Within LAK, hexagonal Mg₃CdB₈ (space group P6/mmm, hexagonal) (remark: doubtful: it includes the strain energy of another functional's geometry) is found to have an energy of mixing from MgB2 and CdB2 in the P6/mmm structure of 21.88 meV/atom.